Task: estimate the r2SCAN with HSE06 band edges result for Cd vacancy in Cd3BeS4 (P-43m) (in the growth that favours it most) (remark: further charges may be stable).
Answer: formation energy with Fermi level at valence band top (charge +4) 0.33 eV, formation energy with Fermi level at valence band top (charge +2) 0.58 eV, formation energy with Fermi level at valence band top (charge 0) 2.68 eV, formation energy with Fermi level at valence band top (charge -1) 3.21 eV and formation energy with Fermi level at valence band top (charge -2) 4.60 eV

Q: What does r2SCAN with HSE06 band edges give for a substitutional Fe impurity at the Mg site in trigonal Zn2MgN2 (P-3m1) (atomic chemical potentials pinned by the products of host decomposition) (remark: further charges may be stable)?
A: The formation energy with Fermi level at valence band top (charge 0) is 1.45 eV and the formation energy with Fermi level at valence band top (charge -1) is 3.87 eV.

Q: What does r2SCAN with HSE06 band edges give for a substitutional As impurity at the P site in gamma-MnP4 (4a site (0.2, 0.25, 0.44), most favorable growth conditions for the defect)?
A: The formation energy with Fermi level at valence band top (charge -1) is 1.56 eV and the formation energy with Fermi level at valence band top (charge -2) is 3.24 eV.

Task: estimate the r2SCAN with HSE06 band edges result for a substitutional F impurity at the S site in cubic Zn4SeS3 (P-43m) (growth conditions giving the lowest defect formation energy).
Answer: formation energy with Fermi level at valence band top (charge +1) -0.62 eV and formation energy with Fermi level at valence band top (charge -1) 3.83 eV

Q: What does r2SCAN with HSE06 band edges give for a substitutional Cl impurity at the O site in triclinic Bi7Ba10Sb3O30 (P-1) (2i site at (0.37, 0.57, 0.12), under the growth conditions most favorable for the defect) (remark: further charges may be stable)?
A: The formation energy with Fermi level at valence band top (charge +1) is 2.15 eV and the formation energy with Fermi level at valence band top (charge -1) is 4.05 eV.

Task: estimate the r2SCAN+rVV10 with HSE06 band edges result for an In-on-Sb antisite defect in monoclinic InSb2S4Cl (C2/m) (4i site at (0.45, 0, 0.22), under the growth conditions most favorable for the defect) (remark: further charges may be stable).
Answer: formation energy with Fermi level at valence band top (charge 0) 0.71 eV, formation energy with Fermi level at valence band top (charge -1) 2.31 eV and formation energy with Fermi level at valence band top (charge -2) 3.90 eV

Task: estimate the r2SCAN+rVV10 with HSE06 band edges result for a Ba-on-Mg antisite defect in orthorhombic Bi2MgBa2 (Cmc21) (growth conditions giving the lowest defect formation energy).
Answer: formation energy with Fermi level at valence band top (charge 0) 1.09 eV

Task: estimate the r2SCAN with HSE06 band edges result for a substitutional Zn impurity at the Ge site in zincblende GeSi (F-43m) (growth conditions giving the lowest defect formation energy) (remark: further charges may be stable).
Answer: formation energy with Fermi level at valence band top (charge 0) 1.94 eV, formation energy with Fermi level at valence band top (charge -1) 2.15 eV and formation energy with Fermi level at valence band top (charge -2) 2.61 eV

Task: estimate the r2SCAN+rVV10 with HSE06 band edges result for the I self-interstitial in monoclinic BiTeI (P21/m) (atomic chemical potentials pinned by the products of host decomposition) (remark: further charges may be stable).
Answer: formation energy with Fermi level at valence band top (charge +1) 1.41 eV and formation energy with Fermi level at valence band top (charge -1) 3.69 eV

Q: What does r2SCAN with HSE06 band edges give for interstitial Ti in SrTiN2 (P4/nmm) (in the growth that favours it most) (remark: further charges may be stable)?
A: The formation energy with Fermi level at valence band top (charge +1) is 2.44 eV and the formation energy with Fermi level at valence band top (charge 0) is 4.39 eV.

Q: What does r2SCAN with HSE06 band edges give for N on O's site in BaSr2GaO4F (I4/mcm) (in the growth that favours it most)?
A: The formation energy with Fermi level at valence band top (charge +2) is -1.05 eV, the formation energy with Fermi level at valence band top (charge 0) is 1.91 eV and the formation energy with Fermi level at valence band top (charge -1) is 4.58 eV.

Q: What does r2SCAN+rVV10 with HSE06 band edges give for an As-on-Al antisite defect in CuAu-I AlInAs2 (growth conditions giving the lowest defect formation energy)?
A: The formation energy with Fermi level at valence band top (charge +2) is 0.43 eV, the formation energy with Fermi level at valence band top (charge +1) is 0.68 eV, the formation energy with Fermi level at valence band top (charge 0) is 1.35 eV, the formation energy with Fermi level at valence band top (charge -1) is 3.13 eV and the formation energy with Fermi level at valence band top (charge -2) is 4.95 eV.

Task: estimate the r2SCAN with HSE06 band edges result for a substitutional C impurity at the N site in orthorhombic AlIn2N3 (Cmc21) (8b (0.15, 0.18, 0.6), μi set by the competing phases the host would decompose into).
Answer: formation energy with Fermi level at valence band top (charge +2) 2.94 eV, formation energy with Fermi level at valence band top (charge 0) 3.58 eV and formation energy with Fermi level at valence band top (charge -1) 4.81 eV

Task: estimate the r2SCAN with HSE06 band edges result for a substitutional N impurity at the O site in triclinic WLi4O5 (P-1) (2i site at (0.17, 0.81, 0.57), under the growth conditions most favorable for the defect).
Answer: formation energy with Fermi level at valence band top (charge +3) -2.29 eV, formation energy with Fermi level at valence band top (charge +2) -1.24 eV, formation energy with Fermi level at valence band top (charge 0) 2.37 eV and formation energy with Fermi level at valence band top (charge -1) 4.05 eV

Task: estimate the r2SCAN with HSE06 band edges result for an Al-on-N antisite defect in rhombohedral Al2C3N6 (R-3c) (atomic chemical potentials pinned by the products of host decomposition) (remark: further charges may be stable).
Answer: formation energy with Fermi level at valence band top (charge +4) -2.10 eV, formation energy with Fermi level at valence band top (charge +3) 0.04 eV, formation energy with Fermi level at valence band top (charge +2) 2.20 eV, formation energy with Fermi level at valence band top (charge +1) 5.12 eV, formation energy with Fermi level at valence band top (charge 0) 8.06 eV and formation energy with Fermi level at valence band top (charge -1) 11.26 eV

Q: What does r2SCAN+rVV10 with HSE06 band edges give for H in an interstitial position in β-V2O5 (P21/m) (atomic chemical potentials pinned by the products of host decomposition) (remark: further charges may be stable)?
A: The formation energy with Fermi level at valence band top (charge +1) is -2.06 eV.

Q: What does r2SCAN with HSE06 band edges give for H in an interstitial position in rhombohedral InBi3O6 (R-3) (growth conditions giving the lowest defect formation energy)?
A: The formation energy with Fermi level at valence band top (charge +1) is -1.24 eV and the formation energy with Fermi level at valence band top (charge -1) is 3.79 eV.

Task: estimate the r2SCAN+rVV10 with HSE06 band edges result for Rb vacancy in RbPaS3 (Pm-3m) (in the growth that favours it most) (remark: further charges may be stable).
Answer: formation energy with Fermi level at valence band top (charge +1) 1.94 eV and formation energy with Fermi level at valence band top (charge -1) 1.99 eV

Task: estimate the r2SCAN+rVV10 with HSE06 band edges result for Li on Hg's site in Ag2HgGeTe2S2 (C2) (in the growth that favours it most).
Answer: formation energy with Fermi level at valence band top (charge 0) 0.89 eV and formation energy with Fermi level at valence band top (charge -1) 0.93 eV

Q: What does r2SCAN with HSE06 band edges give for N on Se's site in YCuOSe (P4/nmm) (in the growth that favours it most)?
A: The formation energy with Fermi level at valence band top (charge -1) is 4.39 eV.

Task: estimate the r2SCAN with HSE06 band edges result for an Ag-on-Sr antisite defect in monoclinic Ag5YSr2S6 (C2/m) (growth conditions giving the lowest defect formation energy) (remark: further charges may be stable).
Answer: formation energy with Fermi level at valence band top (charge -1) 1.48 eV and formation energy with Fermi level at valence band top (charge -3) 6.39 eV

Task: estimate the r2SCAN with HSE06 band edges result for a substitutional Se impurity at the Sb site in tetragonal Pt4ZrHf2Sb4 (I-42m) (4c site (0, 0.5, 0), most favorable growth conditions for this defect) (remark: further charges may be stable).
Answer: formation energy with Fermi level at valence band top (charge +1) 1.06 eV and formation energy with Fermi level at valence band top (charge 0) 2.24 eV

Q: What does r2SCAN+rVV10 with HSE06 band edges give for a substitutional Ni impurity at the Ge site in rhombohedral GeSb2Te4 (R3m) (growth conditions giving the lowest defect formation energy)?
A: The formation energy with Fermi level at valence band top (charge -2) is 1.44 eV.

Q: What does r2SCAN+rVV10 with HSE06 band edges give for the Ba self-interstitial in orthorhombic ThBaBr6 (Pmma) (growth conditions giving the lowest defect formation energy) (remark: further charges may be stable)?
A: The formation energy with Fermi level at valence band top (charge +2) is -3.72 eV and the formation energy with Fermi level at valence band top (charge +1) is -0.69 eV.